Simulation summary

Calculations on CuAl [R-3m] with LDA yield a unit cell volume (hexagonal axes) of 156.3 Å³, a number of formula units Z of 6 and a volume per atom of 13.02 Å³.
With rVV10, we obtain for C14H12Ag2F6N4S4 [P-1] a unit cell volume (Z = 1) of 533.1 Å³.
With LDA, we obtain for MgHg2S3 [Cmc21] a unit cell volume (Z = 4) of 570.4 Å³ and a volume per atom of 23.77 Å³.
With r2SCAN+rVV10, we obtain for Ni1 Ru1 [R3̄m] a cell volume V (hexagonal axes) of 72.36 Å³ and a number of atoms in the cell of 6.